Formula, Space group, Method, Result
Pt3In7, Im-3m, PBEsol, conventional cell volume (40 atoms) 843.8 Å³
SrAg2GaSn, Imm2, PBEsol, conventional cell volume 227.2 Å³; number of atoms in the cell 10
CaPbRu2O6, P4/mmm, MACE-MPA-0 (machine-learned potential), conventional cell volume (Z = 1) 125.3 Å³
Hf3ZrN4, Pm-3m, PBEsol, conventional cell volume (8 atoms) 91.78 Å³; volume per atom 11.47 Å³